{"compound": "CuInTe2(001) deposited on ZnSnSb2(100), lattice match 2", "method": "r²SCAN+rVV10 with HSE06 band edges", "remark": "not checked against measurements", "valence band lineup (film measured from the substrate) [eV]": -0.16, "conduction band lineup (film measured from the substrate) [eV]": 0.31}
{"compound": "AlInAs2(100) [zincblende (110)] deposited on Ge(110)", "method": "r²SCAN+rVV10 with HSE06 band edges", "remark": "not checked against measurements", "valence band lineup (film measured from the substrate) [eV]": -0.82, "conduction band lineup (film measured from the substrate) [eV]": -0.09}
{"compound": "Bi2Te3(0001) deposited on InS(010)", "method": "r²SCAN+rVV10 with HSE06 band edges", "valence band lineup (film measured from the substrate) [eV]": 0.880, "conduction band lineup (film measured from the substrate) [eV]": -0.746}
{"compound": "RuSe2(100) deposited on PbS(100)", "method": "r²SCAN+rVV10 with HSE06 band edges", "valence band lineup (film measured from the substrate) [eV]": -0.487, "conduction band lineup (film measured from the substrate) [eV]": 0.296}
{"compound": "SiC(110) (F-43m) deposited on AlP(110)", "method": "r²SCAN+rVV10 with HSE06 band edges", "valence band lineup (film measured from the substrate) [eV]": -0.311, "conduction band lineup (film measured from the substrate) [eV]": -0.352}
{"compound": "I-42m Ag2ZnSnS4(103) on P21/m TiS3(101)", "method": "r²SCAN+rVV10 with HSE06 band edges", "valence band lineup (film measured from the substrate) [eV]": 0.03, "conduction band lineup (film measured from the substrate) [eV]": 0.27}
{"compound": "hexagonal BN(0001) deposited on AlP(110)", "method": "r²SCAN+rVV10 with HSE06 band edges", "valence band lineup (film measured from the substrate) [eV]": -0.84, "conduction band lineup (film measured from the substrate) [eV]": 2.41}
{"compound": "Ia-3 AgSbF6(110) on Fd-3m Si(110)", "method": "r²SCAN+rVV10 with HSE06 band edges", "valence band lineup (film measured from the substrate) [eV]": -1.34, "conduction band lineup (film measured from the substrate) [eV]": 0.88}
{"compound": "Pnma Sb2Se3(101) on P-3m1 BaMg2Sb2(0001), fit 2", "method": "r²SCAN+rVV10 with HSE06 band edges", "valence band lineup (film measured from the substrate) [eV]": -1.10, "conduction band lineup (film measured from the substrate) [eV]": -0.927}
{"compound": "Li2CeP2(0001) deposited on cubic ZrO2(111)", "method": "r²SCAN+rVV10 with HSE06 band edges", "valence band lineup (film measured from the substrate) [eV]": 2.68, "conduction band lineup (film measured from the substrate) [eV]": -0.88}
{"compound": "BaAu2O4(112) deposited on SrSe(100)", "method": "r²SCAN+rVV10 with HSE06 band edges", "valence band lineup (film measured from the substrate) [eV]": -0.74, "conduction band lineup (film measured from the substrate) [eV]": -0.67}
{"compound": "Fm-3m NaI(100) on P63/m PrBr3(11-20)", "method": "r²SCAN+rVV10 with HSE06 band edges", "remark": "4f levels left out", "valence band lineup (film measured from the substrate) [eV]": 1.75, "conduction band lineup (film measured from the substrate) [eV]": 1.91}